Simulation summary

With r2SCAN+rVV10, we obtain for Br4Cs2GeHg2 [I4/mmm] a Ge quadrupolar coupling constant CQ (absolute value) of 51.1 MHz, a highest NQR transition frequency for Ge of 8.51 MHz, an electric field gradient Vzz at Br of 17.8 ×10²¹ V/m², a ηQ(Br) of 0.01, a Br quadrupolar coupling constant CQ (absolute value) of 133 MHz and a highest NQR transition frequency for Br of 66.4 MHz. With r2SCAN meta-GGA, we obtain for B8NiRh18Zn10 [P4/mbm] a D(EF) of 0.28 per eV per atom.